* Cr³⁺-doped Cs2NaScCl6 at 8 GPa: VASP and PySCF (embedded CASSCF) ⁴T_2 absorption energy 1.714 eV, Stokes shift of the ⁴T_2 state 0.256 eV, energy of the emitted photon 1.459 eV